Calculated properties

formula	space group	case	functional	remark	result
NdIr2Cd	Pmma	in the unit cell of NdCo2Cd	DFT (PBEsol)	-	mean distance to the nearest neighbour 2.614 Å; mean distance from the Ir site to its first shell of neighbours 2.719 Å
Al4 As3 In1 P2	Imm2	(100) slab, 4.0 Å thick film	hybrid DFT (HSE06)	-	mean distance to the nearest neighbour 2.363 Å; distance between the film's outermost nuclei 4.390 Å; shortest distance between two atoms 2.276 Å
thallium monotelluride	I4/mcm	fixed TlSe cell	DFT (r2SCAN)	-	mean distance to the nearest neighbour 3.017 Å; mean distance from the Te site to its 2 nearest neighbours 2.877 Å
Ir2Rh	-	(001) film, about 11 Å thick, with Au for the outermost Rh	DFT (PBEsol)	-	mean distance to the nearest neighbour 2.668 Å; height between the outermost atoms 9.943 Å; distance from a replaced site to the nearest atom of the rest of the film 2.712 Å
CdCuAs	I41md	on the lattice of CaCuAs	DFT (r2SCAN)	-	mean distance to the nearest neighbour 2.507 Å; mean distance from the Cd site to its 12 nearest neighbours 3.171 Å
AgBiSTe	R3m	on the lattice of NaBiSTe	DFT (r2SCAN)	-	mean distance to the nearest neighbour 2.839 Å; mean distance from the Ag site to its 3 nearest neighbours 2.627 Å
In1 O4 Ru1	P2/c	(001) slab, 10.4 Å thick film	hybrid DFT (HSE06)	not the ground state	mean distance to the nearest neighbour 1.903 Å; distance between the film's outermost nuclei 9.358 Å; shortest distance between two atoms 1.772 Å
Cd4 S1 Se2 Te1	P$\bar{4}$m2	under uniaxial strain of +1% in the [001] direction, other dimensions fixed	hybrid DFT (HSE06)	-	mean distance to the nearest neighbour 2.661 Å; shortest distance from Cd to its first shell of neighbours 2.592 Å; longest distance from Cd to its first shell of neighbours 2.813 Å
PtCo4Pd	P2/m	on the lattice of MnCo4Pd	DFT (r2SCAN)	-	mean distance to the nearest neighbour 2.454 Å; mean distance from the Pt site to its 12 nearest neighbours 2.624 Å
Ba1 Cu1 Li1 Si1	R3m	fixed BaPdCuSi cell	DFT (r2SCAN)	-	mean distance to the nearest neighbour 2.636 Å; mean distance from the Li site to its 6 nearest neighbours 2.542 Å
Ga4 La9	I4/m	(101) slab, 9.3 Å thick film	DFT (r2SCAN)	-	mean distance to the nearest neighbour 3.063 Å; distance between the film's outermost nuclei 8.185 Å; shortest distance between two atoms 3.005 Å
Al2 Ni1 Pt4 Ru3	Amm2	fixed Pt$_4$NiAl$_2$Co$_3$ cell	DFT (PBEsol)	-	mean distance to the nearest neighbour 2.571 Å; mean distance from the Ru site to its 12 nearest neighbours 2.636 Å
BaMg2AgSi	I4mm	+3% biaxial strain in the (001) plane, other dimensions held	DFT (r2SCAN)	-	mean distance to the nearest neighbour 2.914 Å; shortest distance from Mg to its first shell of neighbours 2.820 Å; longest distance from Mg to its first shell of neighbours 2.953 Å
Hf2 S1 Se3	P2$_1$/m	two-dimensional structure, 2 layers thick	r²SCAN+D3(BJ)	-	mean distance to the nearest neighbour 2.601 Å; height between the outermost atoms 9.412 Å; mean spacing of the layers 6.178 Å
Rh1 Y6 Zn5	Cmmm	(010) slab, 14.8 Å thick film	DFT (r2SCAN)	-	mean distance to the nearest neighbour 2.960 Å; distance between the film's outermost nuclei 12.47 Å; shortest distance between two atoms 2.831 Å
double perovskite LiLa$_2$RuO$_6$	-	under uniaxial strain of +2% in the [100] direction, other dimensions fixed	DFT (r2SCAN)	-	mean distance to the nearest neighbour 2.064 Å; shortest distance from Ru to its first shell of neighbours 1.957 Å; longest distance from Ru to its first shell of neighbours 1.966 Å
Gd3 O1 Zr1	P$\bar{4}$m2	under uniaxial strain of -4.5% in the [001] direction, other dimensions fixed	DFT (PBEsol)	-	mean distance to the nearest neighbour 2.537 Å; shortest distance from O to its first shell of neighbours 2.288 Å; longest distance from O to its first shell of neighbours 2.399 Å